Simulation summary

When L12 Pt₃In [Pm-3m, no. 221] is calculated with HSE06, the lowest optical phonon at the zone centre (negative if imaginary) is 105.0 cm⁻¹.
We ran r2SCAN on Ni6 Pd1 Rh1 [P4/mmm, no. 123] and found that its volume is 12 Å³ per atom.
When La2MgS4 [Pnma] (at 600 K) is calculated with r²SCAN+rVV10, the median free path (heat carriers) is 20 nm, the median speed (heat carriers) is 2.0 km/s and the median lifetime (heat carriers) is 9.7 ps.
When ZnNiTe3O8 [C2] is calculated with r²SCAN+U, the hole mass (along b) is 3.8 m_e and the hole mass (at 20° from the normal to the bc plane) is 41 m_e.
When Al3 Ru2 [I4/mmm, no. 139] is calculated with r2SCAN, the states at the Fermi level per eV per atom of its element (Ru 4d) is 0.30 and the states at the Fermi level per eV per atom of its element (Al 3p) is 0.14.
When Al2 Ge2 S7 [Imm2, no. 44] is calculated with r²SCAN+rVV10, the net magnetic moment is 0.0 μB per atom.
We ran HSE06 on Cl4 Cs2 I2 Pd1 [I4/mmm, no. 139] and found that its calculated least direct gap is 1.70 eV, its calculated band gap with spin-orbit coupling is 1.27 eV and its calculated least direct gap with spin-orbit coupling is 1.57 eV.
We ran r2SCAN on YPt9Sb2 [P4/mmm] and found that its nearest neighbours (Pt–Sb) is 2.81 Å, its nearest neighbours (Pt–Pt) is 2.83 Å and its nearest neighbours (Y–Pt) is 2.88 Å.
We ran r²SCAN+rVV10 with HSE06 band edges on tetragonal GeO₂ (100) grown on cubic BaZrO₃ (100), lattice match 2 and found that its valence offset (film less substrate) is -3.08 eV and its conduction offset (film less substrate) is -4.01 eV.
We ran r2SCAN on LaAg7Al5 [Imm2] and found that its field gradient Vzz (La) is 2.42 ×10²¹ V/m², its field gradient's asymmetry (La) is 0.22, its quadrupole coupling size (La) is 12.1 MHz and its highest NQR line (La) is 2.57 MHz.
When O3 Pb1 Zr1 [I4/mcm, no. 140] is calculated with r2SCAN, the percent change of axes for 1 percent of volume (a) is 0.39 and the percent change of axes for 1 percent of volume (c) is 0.23.
When Ca1 In2 Ni1 [Cmcm, no. 63] is calculated with r2SCAN, the density is 6.49 g/cm³, the energy above competing phases is 4 meV/atom, the cohesive energy is 3.32 eV/atom and the states at Fermi level is 0.46 per eV per atom.
We ran r2SCAN on a (110)-oriented surface of Al1 Rh1 Sc2 [Fm-3m, no. 225] and found that its surface energy is 1.3 J/m².
We ran r2SCAN on Ba2 F6 Mg1 [P-3m1, no. 164] and found that its energy above hull is 7 meV/atom, its cohesive energy is 5.30 eV/atom and its density is 5.34 g/cm³.
When Cr1 Cu2 O8 Sr2 Y1 [P4/mmm, no. 123] is calculated with r²SCAN+U, the energy above hull is 71 meV/atom and the density is 5.81 g/cm³.
We ran r²SCAN+rVV10 on C₁₃H₁₅Cl₄NO₄ [P2₁, no. 4] and found that its nearest neighbours (H–N) is 1.04 Å, its nearest neighbours (C–H) is 1.08 Å, its nearest neighbours (C–O) is 1.21 Å, its nearest neighbours (C–C) is 1.39 Å, its nearest neighbours (C–N) is 1.51 Å and its nearest neighbours (C–Cl) is 1.71 Å.
We ran PBEsol+DMFT on La2 Pd9 Sr1 [R-3m, no. 166] (external pressure of 12 GPa) and found that its largest lasting moment of a d shell in the paramagnet is 0.008 μB, its largest instantaneous moment of a d shell is 0.707 μB and its mass enhancement of the quasiparticles is 1.017.
When Hf1 Te1 [Pnma, no. 62] is calculated with r2SCAN, the mean Bader basin volume (Hf) is 17.1 Å³ and the mean Bader basin volume (Te) is 30.7 Å³.
When Cd1 F6 Rh1 [R-3, no. 148] is calculated with r²SCAN and HSE06, the strongest infrared line is 563 cm-1, the strongest infrared line's intensity is 1164 km/mol, the total infrared intensity is 2183 km/mol and the highest polar longitudinal frequency is 663 cm-1.
We ran r2SCAN on Pt2Sb [Aea2] and found that its width of hyperbolic range is 0.00 eV and its mean interband ε2 from 800 to 2500 nm is 45.
We ran MACE-MPA-0 (machine-learned potential) on FeCoPt [P63/mmc] and found that its volume is 13 Å³ per atom.
We ran HSE06 on Al1 Mn1 Ni1 [P4/nmm, no. 129] (remark: without LO-TO splitting) and found that its highest zone-center phonon frequency is 358 cm⁻¹.
We ran r2SCAN on Hf12 Li3 Mg1 N16 [C2/m, no. 12] and found that its width of the clear window above the lowest plasmon is 0.16 eV, its width of the hyperbolic range of photon energy is 0.43 eV, its chroma C* is 47, its lightness L* is 53, its redness a* is 43 and its yellowness b* is 18.
When conduction electrons in Nb3 S5 [P1, no. 1] is calculated with r²SCAN with spin–orbit coupling (remark: The undoped crystal's own electrons and holes change the coefficient by 10 μV/K or more up to 10²⁰ per cm³ at 300 K, up to 10²¹ at 600 K and up to 10²¹ at 900 K, and the second set's often at heavier doping and lower temperature too. Those values, of which some even have their sign reversed, hang on the overlap, and on giving electrons and holes the same relaxation time. r2SCAN can close a real gap. HSE06 gives these bands no gap), the Seebeck coefficient at 900 K (doping 1e+18 per cm³) is 50 μV/K, the Seebeck coefficient at 900 K (doping 1e+19 per cm³) is 48 μV/K, the Seebeck coefficient at 900 K (doping 1e+20 per cm³) is 35 μV/K and the Seebeck coefficient at 900 K (doping 1e+21 per cm³) is -37 μV/K.
We ran PBEsol on a thin film exposing the (100) face of F3 K1 Mn1 (ca. 9 Å thick) (remark: not the ground state) and found that its electron affinity is 2.4 eV.
We ran r2SCAN on WPt8Zn2 [C2/m] and found that its electrons per atom (filled shells, W 5d) is 4.8, its band centre from the Fermi level (filled shells, W 5d) is -3.75 eV, its electrons per atom (filled shells, Pt 5d) is 9.0, its band centre from the Fermi level (filled shells, Pt 5d) is -3.58 eV, its electrons per atom (filled shells, Zn 3d) is 10 and its band centre from the Fermi level (filled shells, Zn 3d) is -7.31 eV.
We ran r2SCAN on Y6InP2S3 [C2/m] and found that its plasma frequency is 3.16 eV, its rms Fermi velocity is 5.62 ×10⁵ m/s, its resistivity times mean free path is 28.7 ×10⁻¹⁶ Ω m², its lowest plasma frequency is 2.90 eV, its highest plasma frequency is 3.34 eV and its resistivity times mean free path along best axis is 25.0 ×10⁻¹⁶ Ω m².
When Nb12InAl3 [Pmmm] is calculated with r2SCAN, the nearest neighbours (Nb–Nb) is 2.49 Å, the nearest neighbours (Nb–Al) is 2.86 Å and the nearest neighbours (Nb–In) is 2.94 Å.
When Au1 Ca16 O48 Ti15 [P1, no. 1] (element: H) is calculated with r²SCANh, the mean binding energy of H in the voids is 0.86 eV, the swelling on filling with H is 1.0 %, the H atoms taken up per formula unit is 1 and the calculated band gap once filled with H is 2.98 eV.
When Br3 Ca6 N2 P1 [C2/m, no. 12] is calculated with r2SCAN, the energy above hull is 31 meV/atom, the cohesive energy is 4.12 eV/atom and the density is 3.31 g/cm³.
We ran r2SCAN on Ge1 Li2 Ni1 O4 [P4₁22, no. 91] and found that its net magnetic moment is 0.0 μB per atom.
We ran r2SCAN on a (101)-oriented surface of Ag2 B1 In1 Se4 [I-4, no. 82] (Se termination above B, Se and In, from the bulk band edges) and found that its surface electron affinity is 4.8 eV.